Computed values

Q: What does HSE give for CuAg3Zn2Si2S8 [C2, No. 5]?
A: The cell volume V is 650.6 Å³ and the number of atoms in the cell is 32.

Q: What does SevenNet-l3i5 (machine-learned potential) give for Li2Ag2Sn2Sb3As [Fmm2]?
A: The unit cell volume is 1094 Å³ and the number of formula units Z is 4.

Task: estimate the HSE06+D3 result for C13H10N4O5 [C2, No. 5].
Answer: cell volume V 629.1 Å³, number of atoms in the cell 64 and volume per atom 9.830 Å³

Task: estimate the GGA-PBEsol result for ScPb2AsS6 [Fm-3m, No. 225].
Answer: volume of the conventional unit cell 877.4 Å³ and number of formula units Z 4